Simulation summary

According to DFT (PBEsol), MoTa2W3 (No. 164) (remark: without LO-TO splitting) has a highest optical phonon frequency at Γ of 237 1/cm. According to r²SCAN+rVV10, Ge5As2Te8 (P-3m1) has a monolayer EA of 4.28 eV, a layer thickness d (between outermost atomic centres) of 24.07 Å, a monolayer strain on release from the crystal of -0.2 %, a stacking period per layer in the parent crystal of 27.02 Å and a distance of closest approach between atoms of different layers of 3.83 Å. According to r²SCAN+rVV10, Sr3GeCl2 (No. 71) has an energy above hull (E_hull) of 32 meV atom⁻¹, a cohesive energy per atom of 3.85 eV atom⁻¹ and a ρ_calc of 3.67 g/cc. At the DFT (LDA) level, MnCo7 (No. 225) ((001) plane strained biaxially by +2%) shows a magnetization M of 1.0 μ_B/atom. According to hybrid DFT (HSE06), alpha-AgAlO2 has a calculated direct band gap of 4.207 eV. According to hybrid DFT (HSE06), Zn6S3Se2Te (No. 160) has a mean atomic volume of 22 Å³/atom. At the r²SCAN+rVV10 level, C8H10N4Se2 (C2/c) shows an energy above hull (E_hull) of 223 meV atom⁻¹, a cohesive energy per atom of 4.56 eV atom⁻¹ and a ρ_calc of 2.10 g/cc. According to r²SCAN+U, the (110) surface plane of groatite (NaCaMn2(HPO4)2(PO4)) (top layer O, then NaMnO) has a local magnetic moment of the topmost Mn atoms of 4.12 μB. At the hybrid DFT (HSE06) level, a Cd-on-Ag substitution in AgIr(SO4)2 (No. 12) (remark: further charges may be stable) shows a (+/0) donor level above the valence band of 2.42 eV and a donor ionization energy (+/0) of 1.21 eV. According to DFT (r2SCAN), La3Al4Sn2 (No. 12) has a total DOS at the Fermi energy calculated with SOC of 0.35 per eV per atom. At the DFT (r2SCAN) level, ScHfFeCo (No. 216) shows a calculated band gap in the presence of spin-orbit coupling of 0.00 eV. According to DFT (r2SCAN), DyIr3B2 (No. 191) has a ΔEf of -0.8 eV atom⁻¹. At the r²SCAN shifted to the HSE06 gap level, α-K3NiO2 shows a photon energy hν at the 1 per micron onset of direct absorption of 3.93 eV, a calculated excess of the optical onset over the energy gap of 1.23 eV, a photon energy hν at the 10 per micron onset of direct absorption of 4.29 eV, a direct optical absorption coefficient α at λ = 589 nm of 0.00 per μm and a η_max of an ideal 0.5 μm thick solar cell (direct transitions only) of 0.4 %. At the AM05 level, Cs2GeCl4Br2 (101) (No. 139) (11.9 Å slab) shows a CBM depth below vacuum of 4.3 eV. At the DFT (r2SCAN) level, Ti4Sb (No. 74) shows a net spin moment with SOC of 1.05 μB per formula unit. At the r²SCAN + spin-orbit coupling level, TiCoPtIn (F-43m) shows a total spin magnetisation (μ₀M_spin) of 0.37 T. At the DFT (PBEsol) level, SrCaCo4C4 (No. 97) shows a mean atomic volume of 15 Å³/atom. According to DFT (r2SCAN), Li3Rh2Al4 (No. 164) has a hyperbolic bandwidth of 0.00 eV and an average interband dielectric loss factor ε″ over the 800–2500 nm band of 25. According to DFT (r2SCAN), Y3PdCu2 (No. 123) (remark: metallic, and in good metals electrons carry most of the heat) has a Wiedemann–Franz electronic thermal conductivity at room temperature of 28 W/(m K), a bulk modulus divided by modulus of rigidity of 2.28, a longitudinal sound velocity vL of 4.42 km/s, a transverse wave speed cT of 2.33 km/s, an average acoustic velocity of 2.60 km/s, a Debye temperature TD of 281 K and an amorphous limit of the lattice thermal conductivity of 0.66 W/(m K). At the DFT (r2SCAN) level, KLiS (No. 129) (T = 300 K) shows a phonon thermal conductivity in the a direction inside one 100 nm grain of 2.9 W/(m K), a b-axis lattice thermal conductivity of a single 100 nm grain of 2.9 W/(m K) and a lattice thermal conductivity along the c axis within a single 100 nm grain of 1.6 W/(m K). At the hybrid DFT (HSE06) level, FeRh2Pt6 (No. 136) shows a calculated E_gap of 0.0 eV. At the DFT (r2SCAN) level, Sc3Mn3Ge2Si (No. 189) shows a Sc 3d electron count per atom (filled states) of 1.9, a mean energy of the filled scandium 3d states measured from the Fermi level of -2.13 eV, a Mn 3d electron count per atom (filled states) of 5.7, a mean energy of the filled manganese 3d states measured from the Fermi level of -3.00 eV, a Ge 4s electron count per atom (filled states) of 1.4 and a mean energy of the filled germanium 4s states measured from the Fermi level of -9.19 eV. According to DFT (r2SCAN), Zr4SiN2 (Cmcm) has a mean atomic volume of 15 Å³/atom. At the DFT (r2SCAN) level, the (001) surface of Ti3Mo13 (Amm2) (another cut) shows a surface energy of 2.9 J m⁻².